Simulation summary

When ordered In₀.₅Al₁.₅S₃ in I4₁/amd is calculated with DFT-HSE06, the unit cell volume (80 atoms) is 1586 Å³ and the volume per atom is 19.82 Å³.
When Y₂SnTe in I4₁/amd is calculated with r2SCAN+rVV10, the unit cell volume (16 atoms) is 474.2 Å³ and the volume per atom is 29.64 Å³.
We ran DFT-r2SCAN on NaMoSi2O6 in I4/m and found that its unit cell volume is 534.4 Å³ and its number of atoms in the cell is 40.
When HgNb₃S₆ in P6̄m2 is calculated with DFT-PBEsol, the unit cell volume is 190.9 Å³ and the number of formula units Z is 1.
When ordered TaTe₁.₅Se₀.₅ in P3m1 is calculated with DFT (LDA), the conventional cell volume is 142.3 Å³ and the number of atoms in the cell is 6.
When Ba2SiGeN4 in I-4 is calculated with DFT-r2SCAN, the unit cell volume is 241.6 Å³, the number of atoms in the cell is 16 and the volume per atom is 15.10 Å³.
We ran r2SCAN+rVV10 on KLaAu₂Sb₂ in P3̄m1 and found that its volume of the unit cell (Z = 1) is 171.8 Å³.
We ran DFT-r2SCAN on L12 VIr₃ and found that its cell volume V is 55.28 Å³ and its number of atoms in the cell is 4.
When KTlCl₄ in I4₁/a is calculated with PET-MAD-S 1.6 (machine-learned potential), the volume of the conventional unit cell (Z = 4) is 739.8 Å³.
We ran DFT-r2SCAN on Sr4SbAs in P4/mmm and found that its conventional cell volume is 221.8 Å³ and its number of formula units Z is 1.
We ran optB88-vdW on GaAl₃As₃Sb in P3m1 and found that its cell volume is 202.6 Å³ and its number of formula units Z is 1.
When Mg₄InGa₇Te₁₆ in P1 is calculated with DFT-r2SCAN, the conventional cell volume is 920.9 Å³, the number of formula units Z is 1 and the volume per atom is 32.89 Å³.